DFT results

According to r2SCAN meta-GGA, tetragonal Li2CaGeO4 (I-42m, #121) (remark: without LO-TO splitting) has a highest optical phonon frequency at Γ of 723 cm^-1.